Simulation summary

Ba₂YAuO₆ (Fm-3m, #225)
functional: MACE-MPA-0 (machine-learned potential)
volume of the unit cell (Z = 4): 609.4 Å³

V₃Ag (Cmmm, #65)
functional: vdW-DF-cx
volume of the conventional unit cell: 112.6 Å³
number of formula units Z: 2
volume per atom: 14.07 Å³

Nd3Cu2Ti(PO4)(SO4)3(TeO3)4 (P1)
functional: r2SCAN+U
volume of the unit cell (42 atoms): 577.5 Å³

YThB₄ (P6/mmm, #191)
functional: r2SCAN
cell volume (6 atoms): 77.10 Å³

Sc₂GaN₃ (I4/mmm, #139)
functional: LDA
cell volume V (Z = 2): 125.3 Å³

Ni₆PdPt₁₂ (R-3, #148)
functional: r2SCAN
unit cell volume (hexagonal axes): 800.3 Å³
number of formula units Z: 3

CdZn4Se3Te2 (Cm)
functional: Stillinger-Weber (force field)
volume of the unit cell: 518.7 Å³
number of atoms in the cell: 20

HfO2 (P42/nmc)
functional: PBE
unit cell volume (6 atoms): 66.86 Å³

Ni₄AgCuSn₂ (R-3m, #166)
functional: PBE
unit cell volume (hexagonal axes): 339.9 Å³
number of atoms in the cell: 24
volume per atom: 14.16 Å³

C4H10N2Se4 (P21/c)
functional: rVV10
cell volume: 490.8 Å³
number of atoms in the cell: 40

WMo₂C₃ (Cm, #8)
functional: r2SCAN
unit cell volume: 124.9 Å³
number of atoms in the cell: 12
volume per atom: 10.41 Å³

Ba₂Ra₄As₃I₃ (P-1, #2)
functional: PBEsol
unit cell volume (Z = 1): 512.0 Å³